PET-OMAD-S (machine-learned potential) run on ZnAl4As4S (R3m) finished: min. optical phonon freq. at Γ (imag. as negative) = 47.86 cm⁻¹
PET-MAD-S 1.6 (machine-learned potential) run on RbSbTe2 (R3m) finished: min. optical phonon freq. at Γ (imag. as negative) = 42.76 cm⁻¹
PBEsol run on Ni2CuAl (I-4m2) finished: min. optical phonon freq. at Γ (imag. as negative) = 188.5 cm⁻¹, e-ph resistivity at 300 K (I ∥ ab) = 8.870 μΩ-cm, phonon-induced electrical resistivity in the c direction at 300 K = 4.897 μΩ-cm, electron-phonon coupling constant λ = 0.166, electron MFP at 300 K = 13.46 nm
PET-OMAD-S (machine-learned potential) run on Sn2GeSi (P-4m2) finished: min. optical phonon freq. at Γ (imag. as negative) = 54.03 cm⁻¹
HSE06 run on B20 RuGe (P213) finished: min. optical phonon freq. at Γ (imag. as negative) = 131.9 cm⁻¹
MACE-MPA-0 (machine-learned potential) run on In4GaP5 (I-4), uniaxial [100] strain of -4.5%, laterally clamped finished: min. optical phonon freq. at Γ (imag. as negative) = 70.33 cm⁻¹
PBEsol run on NbZn2Ag (P4/mmm) finished: min. optical phonon freq. at Γ (imag. as negative) = 98.92 cm⁻¹, e-ph resistivity at 300 K (I ∥ ab) = 10.57 μΩ-cm, phonon-induced electrical resistivity in the c direction at 300 K = 18.95 μΩ-cm, electron-phonon coupling constant λ = 0.337, electron MFP at 300 K = 9.951 nm
PBEsol run on TiTaAgAl5 (P4/mmm) finished: min. optical phonon freq. at Γ (imag. as negative) = 51.13 cm⁻¹